Calculated properties

Compound & Symmetry & Case & Functional & Remark & Result \\
\hline
CoPd$_4$Ag & P4/mmm, #123 & - & r2SCAN + SOC & - & cobalt orbital moment m$_{orb}$ for S ∥ c 0.108 μ_B; Co orbital moment for magnetization along the a axis 0.088 μ_B \\
Sc$_3$PN (130) surface & Cmcm, #63 & terminated by P over Sc & r2SCAN & - & surface formation energy 1.14 J/m2 \\
ordered In$_{0.6}$Al$_{0.4}$Sb$_{0.8}$As$_{0.2}$ & Imm2, #44 & - & PBEsol & - & bulk modulus B$_0$ 49 GPa \\
ScZrNi$_4$Al$_2$ & P$\bar{6}$m2, #187 & - & HSE06 & - & density of states within about 0.2 eV of the Fermi energy 0.595 states/eV per atom \\
InGaZnO4 & P2/m & Mg on Zn's site next to a vacancy of Zn, an ordered alloy & r2SCAN & the host may rearrange around Mg_Zn–v_Zn(+1); a lower state of Mg_Zn–v_Zn(+1) may be missing; the host may rearrange around Mg_Zn–v_Zn(0) & metastable charge-state transition level (+1/0) referenced to the VBM 0.13 eV \\
Ba$_2$NH & R$\bar{3}$m, #166 & hydrogen self-interstitial (H$_{i}$) & r2SCAN with HSE06 band edges & - & charge-state transition level (+1/-1) referenced to the VBM 1.68 eV; charge-state transition level (+1/-1) under the CBM 0.31 eV \\
Tl$_5$Se$_2$Br & I4/mcm, #140 & - & r2SCAN + SOC & - & SOC-induced valence-band spin splitting 0.00 meV; valence-band spin-splitting strength α$_v$ 0.00 eV Å; conduction-band spin splitting Δ$_c$ 0.00 meV; conduction-band spin-splitting constant α 0.00 eV Å \\
Fe2IrGe & F-43m & - & r2SCAN & - & ε$_2$ at 0.5 eV excluding the intraband (Drude) term 29; ε$_2$ at 0.75 eV excluding the intraband (Drude) term 21; ε$_2$ at 1 eV excluding the intraband (Drude) term 20; ε$_2$ at 1.25 eV excluding the intraband (Drude) term 15; ε$_2$ at 1.5 eV excluding the intraband (Drude) term 24; ε$_2$ at 2 eV excluding the intraband (Drude) term 28 \\
Ca3SiO & Pnma & - & HSE06 + SOC & - & Seebeck coefficient S$_a$ of the undoped material at 600 K 30 μV K⁻¹; Seebeck coefficient S$_a$ of the undoped material at 900 K 49 μV K⁻¹ \\
LaCuOS & P4/nmm & - & r2SCAN & - & O 2p orbital occupancy per atom 4.6; occupied O 2p band center relative to the valence band maximum -3.41 eV; S 3p orbital occupancy per atom 4.9; occupied S 3p band center relative to the valence band maximum -3.80 eV \\
Sc5Zr3 & Cmmm & - & r2SCAN & - & ρ × λ (worst axis) 28.7 ×10⁻¹⁶ Ω m² \\
Pd$_2$CuAs & Fm$\bar{3}$m, #225 & neutral palladium on the arsenic site (Pd$_{As}$), 32-atom simulation cell & vdW-DF3-opt2 & - & density of states within about 0.4 eV of the Fermi energy 0.502 states/eV per atom \\